{"formula": "Ir1 Nb1 Pt1 Ru1", "sg": "Pmmm, orthorhombic", "xc": "r2SCAN meta-GGA", "unit cell volume (4 atoms) [Å³]": 59.52}